DFT results

MnRuSn4 in I4/mcm, no. 140, Ru-99 Moessbauer spectrometry by r2SCAN meta-GGA -> Ru Mössbauer isomer shift with respect to ruthenium metal -0.58 mm/s, Ru quadrupole coupling constant -0.05 mm/s, principal EFG component Vzz at the Ru site -0.65 ×10²¹ V/m², asymmetry parameter of the electric field gradient at Ru 0.00
TiNiRuIr in Pmmm, no. 47, Ru-99 Moessbauer spectrometry by r2SCAN meta-GGA -> Ru Mössbauer isomer shift with respect to ruthenium metal -0.02 mm/s, Ru quadrupole coupling constant 0.25 mm/s, principal EFG component Vzz at the Ru site 3.17 ×10²¹ V/m², asymmetry parameter of the electric field gradient at Ru 0.68
SrCrRuP2 in I-4m2, no. 119, Ru-99 Moessbauer spectrometry by r2SCAN meta-GGA -> Ru Mössbauer isomer shift with respect to ruthenium metal -0.35 mm/s, Ru quadrupole coupling constant 0.30 mm/s, principal EFG component Vzz at the Ru site 3.88 ×10²¹ V/m², asymmetry parameter of the electric field gradient at Ru 0.00
LaFeRuP2 in I-4m2, 99Ru Mössbauer spectrum by r2SCAN meta-GGA -> Ru Mössbauer isomer shift with respect to ruthenium metal -0.28 mm/s, Ru quadrupole coupling constant 0.36 mm/s, principal EFG component Vzz at the Ru site 4.61 ×10²¹ V/m², asymmetry parameter of the electric field gradient at Ru 0.04
C40H24F4N2O8Ru2 in P-1, no. 2, Ru-99 Moessbauer spectrometry by r²SCAN+rVV10 -> Ru Mössbauer isomer shift with respect to ruthenium metal -0.49 mm/s, Ru quadrupole coupling constant 0.31 mm/s, principal EFG component Vzz at the Ru site 3.97 ×10²¹ V/m², asymmetry parameter of the electric field gradient at Ru 0.27
CaCu3Ru4O12 in Im-3, 99Ru Mössbauer spectrum by r2SCAN meta-GGA -> Ru Mössbauer isomer shift with respect to ruthenium metal -0.35 mm/s, Ru quadrupole coupling constant 0.05 mm/s, principal EFG component Vzz at the Ru site 0.60 ×10²¹ V/m², asymmetry parameter of the electric field gradient at Ru 0.00
Fe4Ni15Ru in P4/mmm, no. 123, Ru-99 Moessbauer spectrometry by r2SCAN meta-GGA -> Ru Mössbauer isomer shift with respect to ruthenium metal -0.05 mm/s, Ru quadrupole coupling constant 0.04 mm/s, principal EFG component Vzz at the Ru site 0.47 ×10²¹ V/m², asymmetry parameter of the electric field gradient at Ru 0.00
Zr2RuPt5 in Pbam, no. 55, Ru-99 Moessbauer spectrometry by r2SCAN meta-GGA -> Ru Mössbauer isomer shift with respect to ruthenium metal -0.32 mm/s, Ru quadrupole coupling constant -0.24 mm/s, principal EFG component Vzz at the Ru site -3.14 ×10²¹ V/m², asymmetry parameter of the electric field gradient at Ru 0.02
MoRu2Zn in Fm-3m, no. 225, Ru-99 Moessbauer spectrometry by r2SCAN meta-GGA -> Ru Mössbauer isomer shift with respect to ruthenium metal -0.26 mm/s, Ru quadrupole coupling constant 0.00 mm/s